DFT results

KV(CO3)2 (space group P-1) by r²SCAN+U → mean atomic volume 12 Å3/atom
Cs2OsCl2F4 (space group Fmmm) by r²SCAN+rVV10 shifted to the HSE06 gap → refractive index along the a axis at 589 nm 1.84, n_b(589 nm) 1.68, refractive index along the c axis at 589 nm 1.65
intermetallic LiHfPtTl (space group F-43m) by WC → computed E_g (direct) 1.805 eV
amorphous Si0.8Hf0.2O2 on Si by r2SCAN meta-GGA (remark: a learned potential made the glass; this method failed its lab check) → insulator mass density ρ 3.265 g/cm3, high-frequency dielectric constant of the insulator 2.344
ordered Sn0.5Si0.5O2 (space group Cmmm) by RPA@r²SCAN → heat of formation -2.3 eV/atom
Sc11Sb3O24 (space group P1) by r2SCAN meta-GGA → Pugh's ductility index (B/G) 2.11, longitudinal sound velocity 7.93 km s⁻¹, shear-wave speed c_s 4.27 km s⁻¹, mean acoustic wave velocity 4.77 km s⁻¹, Debye temperature (Θ_D) 630 K, minimum lattice thermal conductivity 1.8 W/m·K
zirconium tungsten carbide Zr2W2C3 (space group R-3m), Hf(W), 1 in every 8 substituted by DFT (PBEsol) → DOS within ~0.4 eV of E_F 0.327 states/eV per atom
intermetallic TiMnPdCd (space group Pmmm), (010) biaxial strain, ε_∥ = +1.5%, ε_⊥ = 0 by MS0 (remark: doubtful) → DOS within ~0.2 eV of E_F 0.692 states/eV per atom, mean Fermi speed 3.863 10⁵ m/s, spin polarization near the Fermi level -16.05 %, maximum spin magnetic moment on a single atom 3.461 Bohr magnetons